Computed values

A B-for-Si substitution (B_Si) in orthorhombic silver metasilicate (P2₁2₁2₁, no. 19) (reservoirs: phases into which the host would decompose) was studied in r²SCAN with HSE06 band edges, where its formation energy with Fermi level in mid gap equals 0.63 eV. A Cd-on-Se antisite defect (Cd_Se) in tetragonal Mg₂Cd₃Se₅ (I4̄m2, no. 119) (Wyckoff position 2c at (0, 0.5, 0.25), growth conditions giving the defect its lowest formation energy) was studied in r²SCAN+rVV10 with HSE06 band edges, where its formation energy with Fermi level in mid gap equals 1.74 eV. A Pm-for-Bi substitution (Pm_Bi) in BGO (bismuth orthogermanate) (at the chemical potential limit most favorable to the defect) was studied in r²SCAN with HSE06 band edges, where its formation energy with Fermi level in mid gap equals 0.31 eV. Within r²SCAN with HSE06 band edges, a Mg-for-Cu substitution (Mg_Cu) in hexagonal AgCuAl₂O₄ (P6̄m2, no. 187) (at the chemical potential limit most favorable to the defect) is found to have a formation energy with Fermi level in mid gap of 2.68 eV. Within r²SCAN with HSE06 band edges, a F-for-O substitution (F_O) in rhombohedral In₆MoO₁₂ (R3̄, no. 148) (18f site at (0.02, 0.18, 0.88), most favorable growth conditions for the defect) (remark: further charges may be stable) is found to have a formation energy with Fermi level in mid gap of -1.35 eV. A Si-for-Al substitution (Si_Al) in rhombohedral CdAlSbS (R3m, no. 160) (at the chemical potential limit most favorable to the defect) was studied in r²SCAN+rVV10 with HSE06 band edges, where its formation energy with Fermi level in mid gap equals 0.72 eV. F on S's site in Mg4Te3S (Pmn21) (in the growth that favours it most) was studied in r²SCAN+rVV10 with HSE06 band edges, where its formation energy with Fermi level in mid gap equals 1.17 eV. A B vacancy (V_B) in rhombohedral Sr₇Zr(BO₃)₆ (R3̄, no. 148) (at the chemical potential limit most favorable to the defect) was studied in r²SCAN with HSE06 band edges, where its formation energy with Fermi level in mid gap equals 2.66 eV. Within r²SCAN+rVV10 with HSE06 band edges, a Hg-on-Al antisite defect (Hg_Al) in tetragonal AgHg₂AlTe₄ (I4̄2m, no. 121) (at the chemical potential limit most favorable to the defect) is found to have a formation energy with Fermi level in mid gap of 0.35 eV. A Fe-for-Mg substitution (Fe_Mg) in beta-NaFeO2-type magnesium silicon nitride (at the chemical potential limit most favorable to the defect) was studied in r²SCAN with HSE06 band edges, where its formation energy with Fermi level in mid gap equals 0.94 eV. Within r²SCAN with HSE06 band edges, an O-for-N substitution (O_N) in tetragonal CaCuN (P4₂/mmc, no. 131) (at the chemical potential limit most favorable to the defect) (remark: further charges may be stable) is found to have a formation energy with Fermi level in mid gap of 1.49 eV. Substitutional Tm on the Pb site in rock-salt lead(II) telluride (Fm-3m) (growth conditions giving the lowest defect formation energy) was studied in r²SCAN+rVV10 with HSE06 band edges, where its formation energy with Fermi level in mid gap equals -0.18 eV. P on Si's site in pseudocubic Si3P4 (P-43m) (in the growth that favours it most) was studied in r²SCAN with HSE06 band edges (remark: further charges may be stable), where its formation energy with Fermi level in mid gap equals 0.69 eV. Within r²SCAN with HSE06 band edges, a Sr vacancy (V_Sr) in monoclinic SrGa₂As₂ (P2/m, no. 10) (1a (0, 0, 0), allowed μi giving the lowest defect ΔHf) (remark: further charges may be stable) is found to have a formation energy with Fermi level in mid gap of 0.50 eV. Na vacancy in Na4HgP2 (R-3m) (site 6c at 0 0 0.4, in the growth that favours it most) was studied in r²SCAN+rVV10 with HSE06 band edges (remark: further charges may be stable), where its formation energy with Fermi level in mid gap equals 1.13 eV. A S-for-P substitution (S_P) in triclinic NaP₁₅ (P1̄, no. 2) (most favourable growth environment for this defect, position 2i, (x, y, z) = (0.11, 0.91, 0.35)) was studied in r²SCAN+rVV10 with HSE06 band edges, where its formation energy with Fermi level in mid gap equals 0.66 eV.